DFT-PBEsol run on NaY₃CuAu₃Si₄ [#194] finished: volume of the conventional unit cell = 473.5 Å³, number of formula units Z = 2, volume per atom = 19.73 Å³
PET-MAD-S 1.6 (machine-learned potential) run on cesium orthovanadate [#121] finished: volume of the conventional unit cell = 410.6 Å³, number of atoms in the cell = 16
DFT (LDA) run on ordered Si₀.₅Ge₀.₂₅Sn₀.₂₅ [#115] finished: cell volume = 94.07 Å³, number of atoms in the cell = 4
AM05 run on Ba2FeNbO6 [P4/mmm] (remark: not the ground state) finished: unit cell volume (10 atoms) = 132.1 Å³, volume per atom = 13.21 Å³